Calculated properties

Pnnm CrB4(101) on Fm-3m BaSe(100)
functional: r2SCAN+rVV10
minimum interfacial distance: 2.15 Å
interface dipole Δ: 2.28 eV

film of cubic NbN(100) on hexagonal Nb3Te4(10-10)
functional: r2SCAN+rVV10
minimum interfacial distance: 2.09 Å

film of orthorhombic TiGe2(111) on rhombohedral CaUO4(01-12)
functional: r2SCAN+rVV10
minimum interfacial distance: 1.82 Å
interface dipole Δ: -0.114 eV

film of orthorhombic Ti9Se2(010) on cubic SrSe(100)
functional: r2SCAN+rVV10
minimum interfacial distance: 2.74 Å
interface dipole Δ: 1.48 eV

C2/m TaSb2(10-1) on Pnnm RuAs2(010)
functional: r2SCAN+rVV10
minimum interfacial distance: 2.57 Å
interface dipole Δ: -0.02 eV

film of cubic Al(111) on cubic Mg2Ge(110), coincidence cell 4
functional: r2SCAN+rVV10
minimum interfacial distance: 2.57 Å
interface dipole Δ: 0.528 eV

P63/mmc Lu(10-10) on Pnna GeAsSe(001)
functional: r2SCAN+rVV10
minimum interfacial distance: 2.66 Å
interface dipole Δ: -1.41 eV

film of orthorhombic Ag3Sn(100) on orthorhombic AlGaN2(010) [wurtzite (10-10)]
functional: r2SCAN+rVV10
minimum interfacial distance: 2.18 Å
interface dipole Δ: -0.09 eV